{"compound": "trigonal PON", "space_group": "P3_2, #145", "method": "DFT (r2SCAN)", "unit cell volume (9 atoms) [Å³]": 100.6}